formula; symmetry; functional; conventional cell volume (Z = 2) [Å³]; volume per atom [Å³]
NaHSe; P63mc; r2SCAN; 178.6; 29.77